DFT results

Task: estimate the GGA-PBEsol result for AlLaFe₂O₆ (R3).
Answer: unit cell volume (hexagonal axes, 30 atoms) 323.4 Å³

Task: estimate the PET-OMat-S (machine-learned potential) result for SrLa3Mg4 (P4/mmm).
Answer: unit cell volume 259.5 Å³ and number of atoms in the cell 8

Task: estimate the r²SCAN result for LiZr₃Co₈ (R3m).
Answer: unit cell volume (hexagonal axes, Z = 3) 484.9 Å³ and volume per atom 13.47 Å³

Q: What does r2SCAN+U give for manganese(II) oxide (Pmmn)?
A: The unit cell volume (Z = 10) is 275.0 Å³.

Task: estimate the r²SCAN result for PdInTe (F-43m).
Answer: unit cell volume (Z = 4) 287.6 Å³

Q: What does r²SCAN give for MoBe2 (Fd-3m)?
A: The unit cell volume (24 atoms) is 248.6 Å³.

Q: What does r2SCAN+rVV10 give for KLiUTe₃ (Cmcm)?
A: The unit cell volume is 785.5 Å³ and the number of formula units Z is 4.

Q: What does r²SCAN give for InGa₂Ge₃ (Cm)?
A: The unit cell volume is 3471 Å³, the number of formula units Z is 26 and the volume per atom is 22.25 Å³.

Q: What does r²SCAN give for ordered In₀.₅Al₀.₅Se (C2/c)?
A: The unit cell volume is 1849 Å³ and the number of atoms in the cell is 64.

Task: estimate the GGA-PBEsol result for beryllium telluride (Cmc2₁).
Answer: unit cell volume (Z = 4) 176.7 Å³ and volume per atom 22.09 Å³

Task: estimate the r2SCAN-L result for Sr₂FeRuO₆ (Fm-3m).
Answer: unit cell volume (Z = 4) 484.1 Å³ and volume per atom 12.10 Å³

Task: estimate the r²SCAN result for Li2CdSiO4 (Pnma).
Answer: unit cell volume 352.6 Å³, number of atoms in the cell 32 and volume per atom 11.02 Å³

Q: What does GGA-PBE give for LiBaAlF6 (F-43m)?
A: The unit cell volume is 494.3 Å³ and the number of formula units Z is 4.

Q: What does r2SCAN+rVV10 give for PdOsAs₂Se₂ (P2₁)?
A: The unit cell volume (12 atoms) is 217.3 Å³.

Task: estimate the r2SCAN+rVV10 result for K2NiF4-type cesium tetrachlorocadmate (I4/mmm).
Answer: unit cell volume 461.3 Å³ and number of atoms in the cell 14

Q: What does MS1 give for NbIr2Al (Fm-3m)?
A: The unit cell volume is 241.0 Å³, the number of formula units Z is 4 and the volume per atom is 15.06 Å³.

Q: What does HSE06 give for FePTe (P21/c)?
A: The unit cell volume is 195.0 Å³ and the number of formula units Z is 4.

Task: estimate the vdW-DF3-opt2 result for Ga₂PSb (Pmn2₁).
Answer: unit cell volume 195.9 Å³ and number of formula units Z 2

Task: estimate the rVV10 result for TiPtS₂Se₂ (P-3m1).
Answer: unit cell volume (6 atoms) 127.1 Å³

Task: estimate the r2SCAN+rVV10 result for Co₃CrO₄(OH)₄ (P2₁2₁2₁).
Answer: unit cell volume (Z = 4) 442.9 Å³ and volume per atom 6.920 Å³

Q: What does GGA-PBEsol give for NaLaZr₂O₆ (Pmm2)?
A: The unit cell volume (10 atoms) is 139.1 Å³.

Q: What does GGA-PBE give for rhombohedral germanium selenide (R3m)?
A: The unit cell volume (hexagonal axes) is 142.9 Å³ and the number of formula units Z is 3.

Task: estimate the GGA-PBEsol result for HfZrN₂ (P-1).
Answer: unit cell volume 92.55 Å³ and number of formula units Z 2

Q: What does r²SCAN give for Sc₅CoGa₄ (P4/mmm)?
A: The unit cell volume is 180.8 Å³ and the number of atoms in the cell is 10.